Calculated properties

triclinic RhBi$_{2}$ by r2SCAN+rVV10 → single-crystal elastic constant C44 36.2 GPa, single-crystal elastic constant C55 15.0 GPa, single-crystal elastic constant C66 17.1 GPa, single-crystal elastic constant C14 5.0 GPa, single-crystal elastic constant C15 -0.7 GPa, single-crystal elastic constant C16 1.9 GPa
Hf$_{6}$PtBi$_{2}$ [P-62m] by DFT-r2SCAN → single-crystal elastic constant C11 207 GPa, single-crystal elastic constant C12 101 GPa, single-crystal elastic constant C13 86.3 GPa, single-crystal elastic constant C33 180 GPa, single-crystal elastic constant C44 77.5 GPa